[PBE] tetragonal indium bismuthide (P4/nmm, No. 129): unit-cell volume (4 atoms) = 125.2 Å³
[PBEsol] orthorhombic ordered BeIn2Si0.5Ge0.5N4 (Amm2, No. 38): cell volume (32 atoms) = 380.6 Å³